VPt4 (I4/m) / DFT-r2SCAN / electric field gradient (EFG) Vzz at vanadium nuclei: -0.14 ×10²¹ V/m² / V quadrupolar asymmetry parameter ηQ: 0.00 / frequency of the uppermost V NQR line: 0.038 MHz
PtSeTe/ZrS2 van der Waals heterostructure / r²SCAN+rVV10 with HSE06 band edges (remark: unreliable, as it has next to no gap; this method failed a lab check: barrier for holes) / valence band offset ΔEv (positive if lower in PtSeTe): -1.88 eV
SrY12Ni6 (Im-3) / DFT-r2SCAN / free-carrier plasma frequency: 0.92 eV / √⟨v_F²⟩: 1.56 ×10⁵ m/s / resistivity–mean free path product (ρλ): 93.7 ×10⁻¹⁶ Ω m²
YbCdGe (P-62m) / r²SCAN with spin–orbit coupling (remark: The undoped crystal's own electrons and holes change the coefficient by 10 μV/K or more up to 10²¹ per cm³ at 300 K, up to 10²¹ at 600 K and up to 10²¹ at 900 K, and the second set's often at heavier doping and lower temperature too. Those values, of which some even have their sign reversed, hang on the overlap, and on giving electrons and holes the same relaxation time. r2SCAN can close a real gap) / intrinsic carrier density at 300 K: 2.7e+20 cm^-3 / intrinsic carrier density at 600 K: 1.1e+21 cm^-3 / intrinsic carrier density at 900 K: 2.3e+21 cm^-3
C14H8Ag2N8 (P-1), hole transport / HSE06 with spin–orbit coupling / absolute Seebeck coefficient S(T = 900 K) at doping level N = 1e+18 cm⁻³: 785 μV K⁻¹ / absolute Seebeck coefficient S(T = 900 K) at doping level N = 1e+19 cm⁻³: 586 μV K⁻¹ / absolute Seebeck coefficient S(T = 900 K) at doping level N = 1e+20 cm⁻³: 388 μV K⁻¹ / absolute Seebeck coefficient S(T = 900 K) at doping level N = 1e+21 cm⁻³: 185 μV K⁻¹
HfMnIrRh (F-43m), (110) face, 8.9 Å film / HISS / calculated electronic band gap: 0.0 eV
TaRuCoZn (F-43m) / DFT-PBEsol (remark: doubtful) / electrical resistivity at 300 K: 15 uOhm cm
Au5ZnIn (Cmcm) / DFT-r2SCAN / electric field gradient (EFG) Vzz at zinc nuclei: 5.85 ×10²¹ V/m² / Zn quadrupolar asymmetry parameter ηQ: 0.49 / magnitude of the Zn quadrupole coupling constant: 17.3 MHz / frequency of the uppermost Zn NQR line: 4.97 MHz / electric field gradient (EFG) Vzz at indium nuclei: -12.6 ×10²¹ V/m² / In quadrupolar asymmetry parameter ηQ: 0.32